Calculated properties

PdSe (P4₂/mbc, No. 135), based on the r2SCAN crystal structure by r²SCAN with independent particles and HSE06's gap, where absorption reaches 1 per μm (remark: by direct transitions alone, 0.10 eV above the indirect gap) -> calculated optical gap 1.02 eV [experiment: PdSe (B34, P42/m): band gap = 0.2 eV (polycrystal, thermal gap, n-type)]